Simulation summary

Formula  Case  Functional  Surface ionization energy (G0W0) [eV]  Depth of the G0W0 conduction band minimum below the vacuum level at the most stable surface [eV]
scheelite-type GeO4Th  (001) slab  band alignment in G0W0 (on r²SCAN's bands)  8.68  1.53